Calculated properties

1. MoTe2 (P21/m): DFT (r2SCAN) root mean square Fermi velocity 2.74 10⁵ m/s, intraband plasma frequency for a-axis polarisation 1.36 eV, intraband plasma frequency for b-axis polarisation 1.57 eV, ω_p (E ∥ c) 1.10 eV, r2SCAN mean in-plane plasma frequency ω_p,∥ 1.47 eV
2. AuSb (P63/mmc): DFT (r2SCAN) root mean square Fermi velocity 11.97 10⁵ m/s, intraband plasma frequency for a-axis polarisation 7.78 eV, intraband plasma frequency for b-axis polarisation 7.78 eV, ω_p (E ∥ c) 8.41 eV
3. B2 IrAl (Pm-3m): DFT (r2SCAN) root mean square Fermi velocity 7.38 10⁵ m/s, intraband plasma frequency for a-axis polarisation 4.38 eV, intraband plasma frequency for b-axis polarisation 4.38 eV, ω_p (E ∥ c) 4.38 eV
4. hexagonal Ru₃Rh intermetallic (P6₃/mmc, #194): DFT (r2SCAN) root mean square Fermi velocity 5.90 10⁵ m/s, intraband plasma frequency for a-axis polarisation 7.22 eV, intraband plasma frequency for b-axis polarisation 7.22 eV, ω_p (E ∥ c) 8.04 eV